DFT results

AgAsS in Pnma was studied in MACE-MPA-0 (machine-learned potential), where its cell volume equals 293.0 Å³ and its number of atoms in the cell equals 12. HgAs2O6 in P-31m was studied in r2SCAN, where its cell volume V (9 atoms) equals 103.5 Å³. Within r2SCAN, ErPt7 in Fm-3m is found to have a unit cell volume of 513.6 Å³ and a number of atoms in the cell of 32. Ba2GaNbO6 in Fm-3m was studied in r2SCAN, where its unit cell volume (40 atoms) equals 525.2 Å³ and its volume per atom equals 13.13 Å³. AlGa3As3P in R3m was studied in PBEsol, where its unit cell volume (hexagonal axes) equals 529.8 Å³ and its number of formula units Z equals 3. BeMg3SeTeS2 in Cm was studied in PET-OMat-S+D3(BJ) (machine-learned potential), where its volume of the conventional unit cell (16 atoms) equals 369.7 Å³ and its volume per atom equals 23.10 Å³. Sn2GePb5 in Pmm2 was studied in PBEsol, where its conventional cell volume (8 atoms) equals 293.7 Å³ and its volume per atom equals 36.71 Å³. Pt5Li in P4/mmm was studied in rev-vdW-DF2, where its unit-cell volume equals 88.64 Å³, its number of formula units Z equals 1 and its volume per atom equals 14.77 Å³. LiFeS2O8 in C2/m was studied in SevenNet-l3i5 (machine-learned potential), where its conventional cell volume (24 atoms) equals 293.1 Å³. Within r2SCAN, Au4Ga in I-42m is found to have a unit cell volume (10 atoms) of 188.9 Å³. Within r2SCAN, calcium carbide-I in I4/mmm is found to have a volume of the unit cell (6 atoms) of 96.07 Å³ and a volume per atom of 16.01 Å³. Within PBEsol, Hf4CrN4 in I4/m is found to have a conventional cell volume of 211.9 Å³ and a number of formula units Z of 2.